Calculated properties

| Crystal | Space group | Method | Result |
|---|---|---|---|
| BaSi₂Zn | Pnma, orthorhombic | DFT (r2SCAN) | average Bader charge of Ba 1.19 e; average Bader charge of Zn 0.10 e; average Bader charge of Si -0.64 e |
| Ca₂Ge₃Ir₄Si | P4̄m2, tetragonal | DFT (r2SCAN) | average Bader charge of Ca 1.44 e; average Bader charge of Ir -1.25 e; average Bader charge of Ge 0.35 e; average Bader charge of Si 1.04 e |
| Br₆K₂PuTl | P2₁/c, monoclinic | r2SCAN+U | average Bader charge of K 0.87 e; average Bader charge of Tl 0.70 e; average Bader charge of Pu 1.95 e; average Bader charge of Br -0.73 e |
| BeSe₂Zn | P3m1, trigonal | DFT (r2SCAN) | average Bader charge of Zn 0.82 e; average Bader charge of Be 1.64 e; average Bader charge of Se -1.23 e |
| C₃MoTi₂ | Pnma, orthorhombic | DFT (r2SCAN) | average Bader charge of Ti 1.77 e; average Bader charge of Mo 1.58 e; average Bader charge of C -1.71 e |
| CuRh₄Ti₃ | R3̄m, rhombohedral | DFT (r2SCAN) | average Bader charge of Ti 1.52 e; average Bader charge of Rh -1.12 e; average Bader charge of Cu -0.07 e |
| Ba₆ClI₃Pd₂ | C2/m, monoclinic | r2SCAN+rVV10 | average Bader charge of Ba 1.22 e; average Bader charge of Pd -1.88 e; average Bader charge of I -0.88 e; average Bader charge of Cl -0.91 e |
| Ga₄Ti₂Y | I4/mmm, tetragonal | DFT (r2SCAN) | average Bader charge of Y 1.58 e; average Bader charge of Ti 1.03 e; average Bader charge of Ga -0.91 e |
| S₂SiTe₃Y₆ | C2/m, monoclinic | r2SCAN+rVV10 | average Bader charge of Y 1.68 e; average Bader charge of Si -2.37 e; average Bader charge of Te -1.43 e; average Bader charge of S -1.72 e |
| GaTb | Cmcm, orthorhombic | DFT (r2SCAN) | average Bader charge of Tb 1.42 e; average Bader charge of Ga -1.42 e |
| MgO₆ThU | P3̄1c, trigonal | DFT (r2SCAN) | average Bader charge of Mg 1.76 e; average Bader charge of Th 2.86 e; average Bader charge of U 2.98 e; average Bader charge of O -1.27 e |
| MnSiO₃ (manganese metasilicate) | P2₁/c, monoclinic | r2SCAN+U | average Bader charge of Mn 1.56 e; average Bader charge of Si 3.33 e; average Bader charge of O -1.63 e |
| Au₄Mg₃Zn₇ | C2/m, monoclinic | DFT (r2SCAN) | average Bader charge of Mg 1.60 e; average Bader charge of Au -1.38 e; average Bader charge of Zn 0.10 e |
| Ni3Rh4Ir2 | C2/m | DFT (r2SCAN) | average Bader charge of Ni 0.24 e; average Bader charge of Rh -0.07 e; average Bader charge of Ir -0.21 e |
| FeV₅ | Cmmm, orthorhombic | DFT (r2SCAN) | average Bader charge of V 0.26 e; average Bader charge of Fe -1.28 e |
| AsLaNiRhSn | P4/nmm, tetragonal | DFT (r2SCAN) | average Bader charge of La 1.58 e; average Bader charge of Ni -0.23 e; average Bader charge of Rh -0.80 e; average Bader charge of Sn 0.04 e; average Bader charge of As -0.59 e |
| CeCs₂S₆Sc₂ | C2/m, monoclinic | r2SCAN+rVV10 | average Bader charge of Cs 0.82 e; average Bader charge of Ce 1.97 e; average Bader charge of Sc 1.89 e; average Bader charge of S -1.23 e |
| C₁₅H₁₀AgN₅O₄ | P2₁, monoclinic | r2SCAN+rVV10 | average Bader charge of Ag 0.76 e; average Bader charge of C 0.33 e; average Bader charge of O -0.74 e; average Bader charge of N -0.89 e; average Bader charge of H 0.17 e |
| Ba₂N₂O₂U | I4/mmm, tetragonal | DFT (r2SCAN) | average Bader charge of Ba 1.51 e; average Bader charge of U 2.61 e; average Bader charge of O -1.34 e; average Bader charge of N -1.48 e |
| CoF₅FrOTi | Imma, orthorhombic | r2SCAN+U | average Bader charge of Fr 0.96 e; average Bader charge of Co 1.57 e; average Bader charge of Ti 2.50 e; average Bader charge of O -1.16 e; average Bader charge of F -0.77 e |
| Cl₅Fr | C2/m, monoclinic | r2SCAN+rVV10 | average Bader charge of Fr 0.91 e; average Bader charge of Cl -0.18 e |
| Sr2Au6Ge3 | P-62m | DFT (r2SCAN) | average Bader charge of Sr 1.46 e; average Bader charge of Au -0.58 e; average Bader charge of Ge 0.18 e |
| AsMgPSi | I2₁2₁2₁, orthorhombic | DFT (r2SCAN) | average Bader charge of Mg 1.61 e; average Bader charge of Si 1.79 e; average Bader charge of As -1.54 e; average Bader charge of P -1.86 e |
| CrO₇RbV₂ | P2/c, monoclinic | r2SCAN+U | average Bader charge of Rb 0.90 e; average Bader charge of Cr 1.91 e; average Bader charge of V 2.29 e; average Bader charge of O -1.06 e |
| AgAu4Zn2Si | R-3m | DFT (r2SCAN) | average Bader charge of Ag 0.08 e; average Bader charge of Au -0.52 e; average Bader charge of Zn 0.57 e; average Bader charge of Si 0.88 e |
| Zr2Ti3Bi2 | C2/m | DFT (r2SCAN) | average Bader charge of Zr 0.68 e; average Bader charge of Ti 0.57 e; average Bader charge of Bi -1.54 e |
| Ca₂Ga₂Pd | C2/m, monoclinic | DFT (r2SCAN) | average Bader charge of Ca 1.35 e; average Bader charge of Pd -1.22 e; average Bader charge of Ga -0.74 e |
| AlInSrZn₂ | I4mm, tetragonal | DFT (r2SCAN) | average Bader charge of Sr 1.36 e; average Bader charge of Zn -0.57 e; average Bader charge of In -0.70 e; average Bader charge of Al 0.48 e |
| MgY₂Zn₇ | P4̄m2, tetragonal | DFT (r2SCAN) | average Bader charge of Y 1.68 e; average Bader charge of Mg 1.47 e; average Bader charge of Zn -0.69 e |
| MnRu₂Ta | P4/mmm, tetragonal | DFT (r2SCAN) | average Bader charge of Ta 1.35 e; average Bader charge of Mn 0.69 e; average Bader charge of Ru -1.02 e |
| Pt6CuSn | Fm-3m | DFT (r2SCAN) | average Bader charge of Pt -0.30 e; average Bader charge of Cu 0.50 e; average Bader charge of Sn 1.28 e |
| GeRhSc₂Si | C2/m, monoclinic | DFT (r2SCAN) | average Bader charge of Sc 1.55 e; average Bader charge of Rh -1.40 e; average Bader charge of Ge -1.48 e; average Bader charge of Si -0.23 e |